Computed values

Formula & Symmetry & measured & Method & Vibrational entropy (50 K) [J/(mol K)] & Vibrational entropy (100 K) [J/(mol K)] & Vibrational entropy (200 K) [J/(mol K)] & Vibrational entropy (298 K) [J/(mol K)] & Vibrational entropy (600 K) [J/(mol K)] & Vibrational entropy (1000 K) [J/(mol K)] \\
\hline
Zn2Cr3O8 & P6_3mc, #186 & - & r2SCAN+U & 9 & 43 & 131 & 216 & 407 & 564 \\
Mn3PtO8 & R-3m, #166 & - & r2SCAN+U+rVV10 & 10 & 35 & 101 & 172 & 342 & 486 \\
WC-type MoN & P-6m2 & - & r2SCAN meta-GGA & 1.2 & 7.6 & 24.0 & 38.6 & 69.6 & 94.0 \\
copper magnesium tin sulfide (Cu2MgSnS4) & I-42m, #121 & - & r2SCAN meta-GGA & 30.4 & 84.8 & 179.2 & 248.0 & 380.8 & 480.8 \\
rubidium hexafluoroantimonate (RbSbF6) & R-3, #148 & - & r2SCAN meta-GGA & 40.8 & 95.2 & 179.2 & 241.6 & 366.4 & 464.8 \\
RuOF & P4_2/m, #84 & - & r2SCAN meta-GGA & 2.4 & 11.7 & 35.1 & 55.8 & 100.8 & 137.1 \\
HfTaO3N & P2_1, #4 & - & r2SCAN meta-GGA & 6.0 & 24.6 & 67.8 & 106.2 & 193.2 & 265.2 \\
perovskite potassium trifluoronickelate (KNiF3) & Pm-3m, #221 & - & r2SCAN+U & 8.0 & 36.0 & 91.5 & 133.0 & 214.0 & 276.5 \\
Ti2FePdSb2 & I-42d, #122 & - & r2SCAN meta-GGA & 12.6 & 52.2 & 127.8 & 181.2 & 281.4 & 357.0 \\
B1 scandium monoselenide (ScSe) & - & - & r2SCAN meta-GGA & 7.6 & 24.8 & 52.2 & 70.6 & 104.6 & 129.8 \\
ordered Hf0.5Ti0.5O2 & P2/c, #13 & - & r2SCAN meta-GGA & 2.7 & 11.1 & 32.1 & 51.6 & 95.7 & 131.7 \\
yttrium oxide carbodiimide (Y2O2(CN2)) & P6_3/mmc, #194 & - & r2SCAN meta-GGA & 5.6 & 28.0 & 81.2 & 126.7 & 225.4 & 306.6 \\
Cu2CdSnTe3S & Cm, #8 & - & r2SCAN+rVV10 & 59.2 & 140.8 & 256.0 & 331.2 & 467.2 & 568.8 \\
LaPS & Pnma, #62 & - & r2SCAN meta-GGA & 7.5 & 27.3 & 63.6 & 89.7 & 139.5 & 177.3 \\
CaZnGeO4 & Cmcm, #63 & - & r2SCAN meta-GGA & 9.1 & 35.0 & 91.0 & 139.3 & 243.6 & 328.3 \\
HgIn4Te3 & P2/c, #13 & - & r2SCAN+rVV10 & 99.2 & 210.4 & 340.8 & 418.4 & 557.6 & 659.2 \\
Sc5Te3 & P6_3/mcm, #193 & - & r2SCAN meta-GGA & 28.0 & 95.2 & 204.8 & 278.4 & 414.4 & 515.2 \\
nickel(II) selenite (NiSeO3) & Pnma, #62 & NiSeO3 (phase not stated): standard entropy 24.7 cal/(mol K) (298 K) & r2SCAN+U & 4.0 & 20.5 & 60.0 & 94.5 & 169.0 & 229.5 \\
half-Heusler zirconium nickel stannide (ZrNiSn) & F-43m, #216 & - & r2SCAN meta-GGA & 6.3 & 27.3 & 66.6 & 93.6 & 144.3 & 182.1 \\
CaMnGe & P4/nmm, #129 & - & r2SCAN meta-GGA & 7.5 & 30.6 & 71.4 & 99.0 & 149.7 & 187.5 \\
ordered Cs2Te0.5Se0.5 & P4/mmm, #123 & - & r2SCAN+rVV10 & 50.7 & 95.7 & 145.8 & 175.2 & 227.4 & 265.5 \\
aragonite-type neodymium borate (NdBO3) & - & - & r2SCAN meta-GGA & 6.0 & 23.0 & 59.5 & 89.0 & 155.5 & 213.0 \\
CuS2F & C222_1, #20 & - & r2SCAN+rVV10 & 10.8 & 35.2 & 80.0 & 112.8 & 177.6 & 227.2 \\
lithium hypomanganate (Li3MnO4) & Pmn2_1, #31 & - & r2SCAN+U & 4.8 & 23.2 & 74.4 & 124.0 & 238.4 & 334.4 \\
BaSrMgWO6 & F-43m, #216 & - & r2SCAN meta-GGA & 20 & 68 & 157 & 229 & 381 & 503 \\
zinc selenite (ZnSeO3) & P2_1/c, #14 & ZnSeO3 (phase not stated): standard entropy 23.5 cal/(mol K) (298 K) & r2SCAN meta-GGA & 11.5 & 35.5 & 79.0 & 114.0 & 189.0 & 249.5 \\
C36 HfZn2 & P63/mmc & - & r2SCAN meta-GGA & 10.8 & 38.7 & 81.6 & 109.8 & 160.8 & 198.9 \\
FeNbF6 & P-1, #2 & - & r2SCAN+U & 20.8 & 66.4 & 150.4 & 213.6 & 341.6 & 440.8 \\
Ca3Cu2Zn2As4 & P-3m1, #164 & - & r2SCAN meta-GGA & 37 & 131 & 283 & 385 & 571 & 711 \\
K2PtAs2 & Cmcm & - & r2SCAN+rVV10 & 39.5 & 93.5 & 167.5 & 215.0 & 300.5 & 363.5 \\
CuAu-ordered InGaSb2 & P-4m2 & - & r2SCAN+rVV10 & 28.4 & 68.0 & 126.0 & 163.6 & 231.6 & 282.4 \\
Ca2V2O7(O2) & C2/c, #15 & - & r2SCAN meta-GGA & 35 & 100 & 217 & 308 & 497 & 653 \\